DFT results

According to r2SCAN, orthorhombic Ag3In2Sn (Cmcm) has a 5s orbital population per Sn atom (occupied states) of 1.6, a centre of gravity of the occupied Sn 5s states with respect to the Fermi energy of -7.03 eV, a 5p orbital population per Sn atom (occupied states) of 2.7 and a centre of gravity of the occupied Sn 5p states with respect to the Fermi energy of -3.02 eV.
According to PBEsol, orthorhombic In2Ga2P3Sb (Cmm2) has a compression modulus of 65 GPa.
Experimentally, Kr (solid, Fm-3m) has an exciton binding energy of 1.53 eV (depends on the exciton model applied) and a refractive index of 1.367 (at 589 nm, 67 K). At the HSE06+BSE level, cubic Kr (Im-3m) shows a ground-state direct-exciton binding energy of 2.055 eV, a lowest bright exciton energy of 6.587 eV and a real part of the complex refractive index at 589 nm with excitonic effects of 1.477.
At the r²SCAN+rVV10 with HSE06 band edges level, Pbcm CaNb2O4(100) on F-43m BeTe(110) shows a valence band discontinuity ΔEv (positive if higher in CaNb2O4) of 1.15 eV and a conduction band discontinuity ΔEc (positive if higher in CaNb2O4) of 0.859 eV.
At the r2SCAN level, a dilute Al impurity in cubic TaW (Fd-3m) (remark: it replaces Ta; with a chemical potential of -0.03 eV for the replaced atom) shows a solution enthalpy referenced to the pure solute element of 0.01 eV.
At the HSE06 with spin–orbit coupling level, holes in Ba2Cu2TeSF2 (P4mm) shows a thermopower S with 1e+18 carriers/cm³ at 900 K of 654 uV/K, a thermopower S with 1e+19 carriers/cm³ at 900 K of 456 uV/K, a thermopower S with 1e+20 carriers/cm³ at 900 K of 265 uV/K and a thermopower S with 1e+21 carriers/cm³ at 900 K of 118 uV/K.
At the r2SCAN level, cubic RhIrCuSn (F-43m) shows a formation energy of -0.20 eV atom⁻¹.
At the r2SCAN level, monoclinic Ac2(CN2)S2 (C2/m) shows a hole mass 7° off the bc-plane normal of 0.70 m_0, a hole effective mass along the b axis of 1.8 m_0 and a hole band mass in a direction inclined at 7° to [001] of 4.0 m_0.
According to r2SCAN, CaRu2C2 (Fddd) has an absolute value of eQV_zz/h at the ruthenium nucleus of 66.8 MHz, a highest Ru NQR frequency of 20.0 MHz, an electric field gradient Vzz at C of -2.00 ×10²¹ V/m² and an asymmetry parameter of the electric field gradient at C of 0.67.
According to r²SCAN+rVV10 and r²SCAN, CdInPS (R3m) has a longitudinal e_max of 0.28 C m⁻², a maximum longitudinal piezoelectric strain coefficient of 3.6 pC/N, a maximum shear piezoelectric response d_shear of 5.6 pC/N, an absolute value of the hydrostatic piezoelectric modulus dh of 0.6 pC/N, a largest longitudinal piezoelectric voltage constant of 37.7 mV m/N and a maximum thickness-mode electromechanical coupling coefficient k_t² of 0.7 %.
At the r²SCAN+rVV10 level, amorphous Ge–Te–Se (13 at.% Ge, 55 at.% Te and 32 at.% Se) (remark: a learned potential made the glass) shows a static relative permittivity of 27.2.
According to r2SCAN, orthorhombic Rb2Pd3S4 (Fddd) has a compression modulus of 26 GPa.
At the r2SCAN level, monoclinic YSnF7 (P21/c) shows a first-neighbor distance r(Sn–F) of 1.96 Å and a first-neighbor distance r(Y–F) of 2.17 Å.
According to r2SCAN, tetragonal Hf3Mn2Ni (P4/mmm) has an absolute local spin moment on Mn including SOC of 0.18 μB and a total spin magnetic moment with spin-orbit coupling of 0.18 μB per formula unit.
According to r2SCAN, monoclinic TaNb2W3Al2 (C2) (at the lattice parameters of TaMo2W3Al2) has a density of states within about 0.2 eV of the Fermi energy of 0.901 states/eV per atom.
At the HSE06 level, O on F's site in ErMoO4F (P21/c) (remark: 4f levels left out) shows an ε(-1/0) − Ev of 2.26 eV and an Ec − ε(-1/0) of 2.97 eV.